Calculated properties

Formula & Case & Method & Remark & Result \\
\hline
Ni substituting for Mo at the MoSi$_2$(110)/Si(001) interface & sheet concentration of 1.12×10¹⁴ atoms/cm² & hybrid DFT (HSE06) & another sort of site lies lower; an idealized interface; the same calculation in r2SCAN failed its lab check & energy relative to the main interface site (as an interstitial, in the interface) -0.76 eV; energy relative to the main interface site (in place of Mo, in the second atomic layer of MoSi2) 0.00 eV; energy relative to the main interface site (in place of Mo, in the interior of MoSi2) 1.23 eV \\
Br as an interstitial at the interface of GaAs on Ge(110) & 1.46×10¹⁴ per cm² & DFT (r2SCAN) & another sort of site lies lower & energy relative to the main interface site (in place of Ge, in the interior of Ge) 0.28 eV; energy relative to the main interface site (as an interstitial, in the interior of Ge) 0.33 eV; energy relative to the main interface site (in place of Ge, in the first atomic layer of Ge) -0.22 eV; energy relative to the main interface site (as an interstitial, in the interface) 0.00 eV \\
Sn substituting for Al, Ga or In at the In$_{0.5}$Al$_{0.5}$As/In$_{0.5}$Ga$_{0.5}$As(001) interface & sheet concentration of 1.44×10¹⁴ atoms/cm² & DFT (r2SCAN) & - & energy relative to the main interface site (in place of Al, in the first atomic layer of In0.5Al0.5As) 0.06 eV; energy relative to the main interface site (in place of Al, in the interior of In0.5Al0.5As) 0.12 eV; energy relative to the main interface site (in place of In, in the interior of In0.5Al0.5As) 0.09 eV \\